DFT results

[PBE+U] BaMn3Cr4O12 [Im-3]: total spin moment = 23.0 μB/formula unit
[DFT (PBEsol)] Ta2RhH2 [I4/mmm]: total spin moment = 0.00 μB/formula unit
[DFT (r2SCAN)] Mn2Ti3O8 [P4332]: total spin moment = 0.00 μB/formula unit
[DFT (r2SCAN)] MgCrO4 [P63mc]: total spin moment = 0.00 μB/formula unit